When ordered In0.25Ga0.75Te0.375Se0.625 (P3m1) is calculated with r2SCAN+D3(BJ), the cell volume is 447.3 Å³ and the number of atoms in the cell is 16.

When antifluorite Cu2S is calculated with PBE+D4, the cell volume (12 atoms) is 166.6 Å³ and the volume per atom is 13.88 Å³.

We ran r2SCAN+rVV10 on Ac2SiCl2 (P-3m1) and found that its cell volume (Z = 1) is 156.8 Å³.

We ran PET-OMAD-S (machine-learned potential) on ordered Hg0.5Mg0.5S0.25Se0.75 (P3m1) and found that its cell volume (8 atoms) is 212.1 Å³.

When SrHg (Pm-3m) is calculated with r²SCAN, the cell volume is 62.51 Å³ and the number of formula units Z is 1.

We ran GGA-PBEsol on SmGd2AlN (P4/mmm) and found that its cell volume (Z = 1) is 111.5 Å³.

We ran rev-vdW-DF2 on SrGa2S4 (I422) and found that its cell volume is 330.6 Å³, its number of formula units Z is 2 and its volume per atom is 23.62 Å³.

When InSbTe3 (P2/m) is calculated with LDA, the cell volume (Z = 2) is 303.6 Å³ and the volume per atom is 30.36 Å³.

When Al5InP2As3Sb (P1) is calculated with PET-MAD-S 1.6 (machine-learned potential), the cell volume is 287.4 Å³, the number of formula units Z is 1 and the volume per atom is 23.95 Å³.

When ZrTaC2 (R-3m) is calculated with vdW-DF2, the cell volume (hexagonal axes, Z = 6) is 305.8 Å³.

We ran r²SCAN on ordered Sc2SiTe0.25Se0.75 (R-3m) and found that its cell volume (hexagonal axes, 48 atoms) is 1023 Å³ and its volume per atom is 21.30 Å³.

When Cr2InGaO8 (Imm2) is calculated with HSE, the cell volume is 246.7 Å³ and the number of formula units Z is 2.

We ran r²SCAN on ordered Mg0.6Zn0.4S (I4/mmm) and found that its cell volume is 341.3 Å³ and its number of atoms in the cell is 20.

We ran r²SCAN on Cu4ZnAl (Amm2) and found that its cell volume (Z = 2) is 146.2 Å³.

When HfSe2 (P6_3mc) is calculated with optB88-vdW, the cell volume is 156.4 Å³, the number of formula units Z is 2 and the volume per atom is 26.06 Å³.

When anatase TiO2 (I4_1/amd) is calculated with PET-MAD-S 1.6 (machine-learned potential), the cell volume is 136.1 Å³ and the number of atoms in the cell is 12.